Simulation summary

crystal  space group  functional  result
Ni7SbAs2  P6_3cm  r2SCAN+rVV10  unit cell volume 500.0 Å³; number of atoms in the cell 40
Ge  P6_3/mmc  WC  conventional cell volume 75.63 Å³; number of atoms in the cell 4; volume per atom 18.91 Å³